Computed values

formula; symmetry; theory; result
tetragonal Sc1 Sn2 Zr3; P-4m2; r²SCAN; "C11 126 GPa; C12 91.1 GPa; C13 62.9 GPa; C33 208 GPa; C44 41.8 GPa; C66 83.1 GPa"
Ca2Fe3O8; P-1; r²SCAN+U; "calcium electric field gradient (V_zz) -2.53 ×10²¹ V/m²; quadrupole asymmetry parameter for calcium 0.12; Ca quadrupolar coupling constant C_Q (absolute value) 2.50 MHz; highest-frequency Ca NQR line 0.535 MHz"
tetragonal Cs2 F5 Ga1; P4/mmm; PET-MAD-S 1.6 (machine-learned potential); softest optical mode frequency at q = 0 (negative if unstable) 54.54 cm⁻¹
rhombohedral Cu2 La1 Ni1; R3m; r²SCAN; "Cu 3d orbital occupancy per atom 9.7; Cu 3d-band center vs. E_F (occupied states) -3.21 eV"